First-principles data

α-B (R-3m), C_B, site 18h at 0.12 0.88 0.39 by r2SCAN with HSE06 band edges (remark: further charges may be stable) => number of unpaired electrons (q = +1) 0.00, number of unpaired electrons (q = 0) 1
Al1 Cu1 S4 Zn2 (I-42m), N_S by r2SCAN with HSE06 band edges (remark: further charges may be stable) => number of unpaired electrons (q = 0) 1, number of unpaired electrons (q = -1) 0.00
La3Mo4O16F (P-1), F on O's site, site 2i at 0.45 0.83 0.0 by r2SCAN with HSE06 band edges => number of unpaired electrons (q = +1) 0.00, number of unpaired electrons (q = 0) 1, number of unpaired electrons (q = -1) 0.00
wurtz-kesterite Li2ZnSnSe4, N_Se, site 2a at 0.12 0.18 0.5 by r2SCAN with HSE06 band edges (remark: further charges may be stable) => number of unpaired electrons (q = 0) 1, number of unpaired electrons (q = -1) 0.00
O24 P6 Ti3 W1 (R3), V_Ti, site 3a at 0 0 0.22 by r2SCAN with HSE06 band edges (remark: further charges may be stable) => number of unpaired electrons (q = +3) 1, number of unpaired electrons (q = +2) 0.00, number of unpaired electrons (q = +1) 1, number of unpaired electrons (q = 0) 4, number of unpaired electrons (q = -1) 3, number of unpaired electrons (q = -3) 1
Ag2 Ba1 Mg1 O8 V2 (P-3), La_Ba by r2SCAN with HSE06 band edges (remark: further charges may be stable) => number of unpaired electrons (q = +1) 0.00, number of unpaired electrons (q = 0) 1
Hf1 O1 S1 (P2_13), Nb_Hf by r2SCAN with HSE06 band edges => number of unpaired electrons (q = +1) 0.00, number of unpaired electrons (q = 0) 1, number of unpaired electrons (q = -1) 2
orthorhombic SiP2 (Pbam), V_P, site 4g at 0.17 0.3 0 by r2SCAN+rVV10 with HSE06 band edges (remark: further charges may be stable) => number of unpaired electrons (q = +1) 0.00, number of unpaired electrons (q = 0) 1, number of unpaired electrons (q = -1) 0.00